Simulation summary

1. MnFe3F10 (space group P2/c): r2SCAN+U magnetic moment 0.00 μB per atom
2. TlUTiTe5 (space group Pmma): r2SCAN+rVV10 magnetic moment 0.00 μB per atom
3. Ba₅In₂Sb₆ (space group Pbam): r2SCAN+rVV10 magnetic moment 0.00 μB per atom
4. La₂CrMoO₈ (space group C2): TM magnetic moment 0.17 μB per atom
5. SrMgAs₂O₇ (space group P2₁/c): HSE06 magnetic moment 0.00 μB per atom
6. SrYMgIn (space group P4mm): r2SCAN magnetic moment 0.04 μB per atom
7. BaNi2N2 (space group I4/mcm): r2SCAN (remark: the magnetic order is undecided) magnetic moment 0.24 μB per atom
8. Cu₆AgGa₆ (space group Immm): r2SCAN magnetic moment 0.00 μB per atom
9. CrTi₂V₂O₈ (space group Pc): r2SCAN+U magnetic moment 0.08 μB per atom
10. MnPd₇As₂Te₂ (space group I4/mmm): r2SCAN magnetic moment 0.37 μB per atom
11. ZnGa₁₀O₁₆ (space group R3m): r2SCAN magnetic moment 0.00 μB per atom
12. delta-MoN (space group P63mc): optB86b-vdW magnetic moment 0.00 μB per atom
13. Sc₅GeS₄ (space group I4/m): r2SCAN magnetic moment 0.00 μB per atom
14. MgZn2S3 (space group Cmc21): r2SCAN magnetic moment 0.00 μB per atom
15. Th₂SbTe (space group R3̄m): r2SCAN magnetic moment 0.00 μB per atom
16. Na2InNiF8 (space group P2/m), on the lattice of Ag2InNiF8: LDA magnetic moment 0.08 μB per atom
17. MgSb2Te4 (space group R-3m): r2SCAN+rVV10 magnetic moment 0.00 μB per atom
18. GdOH (space group R3̄m), biaxially strained by +3% in the (0001) plane, cell otherwise fixed: PBEsol magnetic moment 2.33 μB per atom
19. MnNb₂S₄Se₂ (space group P3m1), ferromagnetic (0001) planes stacked antiferromagnetically: r2SCAN+rVV10 magnetic moment 0.00 μB per atom
20. NbV₂As₃ (space group Pmc2₁): r2SCAN magnetic moment 0.00 μB per atom
21. NbCoAuZn (space group P4mm): r2SCAN magnetic moment 0.00 μB per atom
22. CsCl-type FeAl, uniaxially strained by +2% along [110], zero transverse strain: PBEsol magnetic moment 0.35 μB per atom
23. ScSbTe₃ (space group R3m): r2SCAN magnetic moment 0.00 μB per atom
24. Mg₆MnAs₂ (space group P6̄2m), ε_[0001] = -0.75%, uniaxial: PBEsol+SOC magnetic moment 0.40 μB per atom